Calculated properties

[mBEEF] A15 Cr3Ge, uniaxially strained by -1% along [111]: calculated band gap E_g = 0.0 eV; vs observed: unstrained Cr3Ge (A15, Pm-3n): band gap 0 eV (a metal, no gap)